Computed values

FeRuPt₄ (space group #65)
functional: AM05
net moment: 0.62 μB/atom

K2FeRuO6 (space group Fm-3m), 1 + 1 superlattice
functional: BLYP+SOC
density of states within about 0.4 eV of the Fermi level: 0.483 states/eV per atom
largest spin moment on one atom: 3.385 μB
largest orbital moment on one atom, in size: 0.041 μB

Y₆AsBi₃Sb₂ (space group #5), -1.5% uniaxial deformation along [100]
functional: TASK
calculated band gap: 0.00 eV

Gd(SeO3)F (space group P-1)
functional: r2SCAN
nearest neighbours (Se–O): 1.67 Å
nearest neighbours (Gd–F): 2.23 Å

TaSn₃S₄Se₄ (space group #156)
functional: PBEsol
density of states within about 0.4 eV of the Fermi level: 0.446 states/eV per atom

D022 WNi₃, (100) facet, 5.3 Å slab
functional: HISS+SOC
density of states within about 0.2 eV of the Fermi level: 0.537 states/eV per atom

FrTiSe₂ (space group #15)
functional: r²SCAN+rVV10
field gradient Vzz (Se): 3.97 ×10²¹ V/m²
field gradient's asymmetry (Se): 0.81

BaSn(PO₄)₂ (space group #12), Al on the Sn site (Al_Sn)
functional: r²SCAN with HSE06 band edges
remark: further charges may be stable
unpaired electrons (charge 0): 1
unpaired electrons (charge -1): 0.00

ZrSi2 (space group Fddd)
functional: r2SCAN
interband ε2 (3 eV): 19
interband ε2 (5 eV): 14

K2ScTe3O12 (space group R-3m)
functional: r2SCAN
nearest neighbours (Te–O): 1.86 Å
nearest neighbours (Sc–O): 2.08 Å
nearest neighbours (K–O): 3.03 Å

Li₆BiSb (space group #59), superlattice, 2/2 stacking
functional: PBEsol0
calculated band gap: 1.60 eV

BaHfOS₂ (space group #123)
functional: r2SCAN
energy above hull: 89 meV/atom
cohesive energy: 6.05 eV/atom
density: 6.15 g/cm³
formation energy with spin-orbit coupling: -2.617 eV/atom

Sc₂AsS (space group #166)
functional: r2SCAN
mean interband ε2 from 800 to 2500 nm: 1.3

Ni₅P (space group #12)
functional: r2SCAN
mean Bader basin volume (Ni): 10.2 Å³
mean Bader basin volume (P): 11.8 Å³

BaSiB₂Se₆ (space group #1)
functional: r2SCAN
remark: signs depend on the cell's orientation
piezoelectric strain coefficient (d11): 2.4 pC/N
piezoelectric strain coefficient (d12): -2.1 pC/N
piezoelectric strain coefficient (d13): 0.3 pC/N
piezoelectric strain coefficient (d14): -0.3 pC/N
piezoelectric strain coefficient (d15): -0.6 pC/N
piezoelectric strain coefficient (d16): 16.3 pC/N

YRhIr (space group #74), (001) facet, terminated by half a plane of Rh, with Y beneath
functional: r2SCAN
tensile surface stress averaged over directions: 2.7 N/m